Calculated properties

1. Sr2P7I [P2_13]: r²SCAN+rVV10 and r²SCAN (remark: signs depend on the cell's orientation) e14 component of the piezoelectric stress tensor 0.25 C m⁻²
2. Ba2MoO5 [P1]: DFT (r2SCAN) (remark: signs depend on the cell's orientation) e31 component of the piezoelectric stress tensor 0.00 C m⁻², e32 component of the piezoelectric stress tensor 0.00 C m⁻², e33 component of the piezoelectric stress tensor -0.01 C m⁻², e34 component of the piezoelectric stress tensor 0.00 C m⁻², e35 component of the piezoelectric stress tensor 0.00 C m⁻², e36 component of the piezoelectric stress tensor 0.04 C m⁻²